Calculations on carbon replacing oxygen complexed with silicon replacing hafnium (C_O–Si_Hf) in monoclinic HfO2 with DFT-HSE06 (remark: some electrons of Si_Hf(-2) may be the host's own) yield a complex binding energy (positive = bound) for Fermi energy at the conduction band edge of -0.35 eV.

Calculations on carbon replacing oxygen complexed with gallium replacing indium (C_O–Ga_In) in bixbyite In2O3 (Ia-3, #206) with PBE0 (remark: the host may rearrange around C_O(+4)) yield a complex binding energy (positive = bound) for C_O^•••• + Ga_In^× ⇌ (C_O-Ga_In)^•••• of 1.10 eV.

Calculations on germanium replacing silicon complexed with a missing silicon atom (Ge_Si–v_Si) in 4H-SiC (P63mc, #186) with DFT-r2SCAN (remark: Ge_Si–v_Si can rearrange into a lower defect; v_Si can rearrange into a lower defect) yield a complex binding energy (positive = bound) for Ge_Si^× + v_Si′ ⇌ (Ge_Si-v_Si)′ of -0.05 eV, a complex binding energy (positive = bound) for Ge_Si^× + v_Si′′ ⇌ (Ge_Si-v_Si)′′ of -0.04 eV and a complex binding energy (positive = bound) for Ge_Si^× + v_Si′′′ ⇌ (Ge_Si-v_Si)′′′ of -0.07 eV.

With DFT-HSE06, we obtain for nitrogen replacing phosphorus complexed with oxygen replacing phosphorus (N_P–O_P) in GaP a complex binding energy (positive = bound) for Fermi energy at the valence band edge of 0.18 eV, a complex binding energy (positive = bound) for Fermi energy at mid-gap of 0.18 eV, a complex binding energy (positive = bound) for Fermi energy at the conduction band edge of 0.35 eV and a complex binding energy (positive = bound) for neutral defects of 0.26 eV.

Calculations on lithium replacing gallium complexed with titanium replacing gallium (Li_Ga–Ti_Ga) in β-Ga2O3 (C2/m, #12) with DFT-r2SCAN yield a complex binding energy (positive = bound) for Li_Ga^• + Ti_Ga^• ⇌ (Li_Ga-Ti_Ga)^•• of -0.01 eV, a complex binding energy (positive = bound) for Li_Ga^× + Ti_Ga^• ⇌ (Li_Ga-Ti_Ga)^• of 0.54 eV, a complex binding energy (positive = bound) for Li_Ga′ + Ti_Ga^• ⇌ (Li_Ga-Ti_Ga)^× of 0.88 eV and a complex binding energy (positive = bound) for Li_Ga′′ + Ti_Ga^• ⇌ (Li_Ga-Ti_Ga)′ of 1.28 eV.

With DFT-HSE06, we obtain for aluminum replacing tin complexed with zinc replacing tin (Al_Sn–Zn_Sn) in rutile SnO2 (P42/mnm, #136) (remark: the host may rearrange around Al_Sn–Zn_Sn(0); the host may rearrange around Zn_Sn(+2)) a complex binding energy (positive = bound) for Fermi energy at the valence band edge of 0.47 eV.

With PBE0, we obtain for Si on Al's site next to a vacancy of N in wurtzite AlN (P63mc) (remark: Si_Al–v_N(+4) may not be converged) a complex binding energy (positive = bound) for Si_Al^• + v_N^••• ⇌ (Si_Al-v_N)^•••• of -1.61 eV.

Calculations on In on Si's site next to interstitial Cu in diamond cubic Si (Fd-3m) with DFT-r2SCAN yield a complex binding energy (positive = bound) for In_Si′ + Cu_i^• ⇌ (In_Si-Cu_i)^× of 0.53 eV.

Calculations on B on Mg's site next to Ga on Mg's site in MgO (Fm-3m) with DFT-HSE06 yield a complex binding energy (positive = bound) for Fermi energy at the valence band edge of 0.02 eV, a complex binding energy (positive = bound) for Fermi energy at mid-gap of 0.02 eV and a complex binding energy (positive = bound) for neutral defects of 1.44 eV.

Calculations on As on N's site next to Ca on Ga's site in wurtzite GaN (P63mc) with DFT-HSE06 (remark: As_N–Ca_Ga(+4) can rearrange into a lower defect; As_N–Ca_Ga(+4) may not be converged; As_N–Ca_Ga can rearrange into a lower defect; the host may rearrange around As_N–Ca_Ga(+4)) yield a complex binding energy (positive = bound) for As_N^• + Ca_Ga^• + 2 h⁺ ⇌ (As_N-Ca_Ga)^•••• of 1.76 eV.

With PBE0, we obtain for aluminum replacing silicon complexed with magnesium replacing silicon (Al_Si–Mg_Si) in α-quartz SiO2 (remark: the host may rearrange around Mg_Si(0)) a complex binding energy (positive = bound) for Al_Si′ + Mg_Si^× ⇌ (Al_Si-Mg_Si)′ of 0.93 eV.

Calculations on beryllium replacing boron complexed with silicon replacing boron (Be_B–Si_B) in zinc blende BN with DFT-HSE06 yield a complex binding energy (positive = bound) for Be_B′ + Si_B^• ⇌ (Be_B-Si_B)^× of 0.87 eV.

With PBE0, we obtain for carbon replacing aluminum complexed with zirconium replacing aluminum (C_Al–Zr_Al) in sapphire (Al2O3) (remark: C_Al–Zr_Al(-2) has rearranged away from the named sites; the host may rearrange around C_Al–Zr_Al(-2); the host may rearrange around C_Al(-3)) a complex binding energy (positive = bound) for C_Al′′′ + Zr_Al^• ⇌ (C_Al-Zr_Al)′′ of 2.65 eV.

With DFT-HSE06, we obtain for gallium replacing zirconium complexed with silicon replacing zirconium (Ga_Zr–Si_Zr) in monoclinic ZrO2 (remark: some electrons of Ga_Zr–Si_Zr(-3) may be the host's own; the host may rearrange around Ga_Zr–Si_Zr(-3); some electrons of Si_Zr(-2) may be the host's own; a level of Ga_Zr–Si_Zr may be missing) a complex binding energy (positive = bound) for Ga_Zr′ + Si_Zr′′ ⇌ (Ga_Zr-Si_Zr)′′′ of 0.04 eV.